Simulation summary

At the HSE06@PBE level, a sheet of B2O3 [R-3c] (1 layer) shows a surface electron affinity of 1.07 eV.
At the HSE06@PBE level, the (001) facet of ordered Ge0.5Si0.5O2 [P-421m] (11.1 Å film) shows a surface electron affinity of 5.04 eV.
According to r²SCAN+D3(BJ), a neutral sulfur vacancy defect in a sheet of gallium(II) sulfide (36-atom cell) has an electron affinity of 4.81 eV.
According to DFT (LDA), the (11-20) facet of B2NP [R3m] (8.7 Å film) has a surface electron affinity of 4.88 eV.
According to HSE03, a thin film exposing the (110) face of ordered Zn0.5Cd0.5O (about 9 Å thick ({100} on the underlying cubic axes), with Sr for the outermost Cd) has an electron affinity of 1.97 eV.
According to PBE+D3(BJ), a freestanding sheet of ordered AlSe0.5S0.5 (two layers, turned 180°, Se over S) (remark: doubtful) has an electron affinity of 4.11 eV.
According to DFT (LDA), a freestanding sheet of bismuth selenide (two layers, parallel, Se over Bi) has an electron affinity of 5.19 eV.
According to DFT-PBE, the (11-20) surface of InGa2Al2Sb5 [R3m] (8.9 Å film) has a surface electron affinity of 3.93 eV.